Calculated properties

Formula  Symmetry  Functional  50 K vibrational entropy [J/(mol K)]  100 K vibrational entropy [J/(mol K)]  200 K vibrational entropy [J/(mol K)]  298 K vibrational entropy [J/(mol K)]  600 K vibrational entropy [J/(mol K)]  1000 K vibrational entropy [J/(mol K)]
rubidium calcium fluorocarbonate (RbCa(CO₃)F)  P6̄2m  r²SCAN  23.1  64.4  130.9  178.5  276.5  357.7
ScAu3  Pmmn  r²SCAN  31.2  76.8  137.6  175.6  244.0  294.8